First-principles data

r2SCAN predicts that LiTl(NO3)2 [C2/c] has an electric field gradient Vzz at Li of -0.055 ×10²¹ V/m², an asymmetry parameter of the electric field gradient at Li of 0.91, an abs(CQ) for Li of 0.053 MHz, a highest pure quadrupole resonance frequency of lithium of 0.030 MHz, an electric field gradient Vzz at Tl of 1.79 ×10²¹ V/m² and an asymmetry parameter of the electric field gradient at Tl of 0.77.
r2SCAN gives K4IrO6 [R-3c] an electric field gradient Vzz at O of -7.39 ×10²¹ V/m², an asymmetry parameter of the electric field gradient at O of 0.58, an abs(CQ) for O of 4.57 MHz and a highest pure quadrupole resonance frequency of oxygen of 1.30 MHz.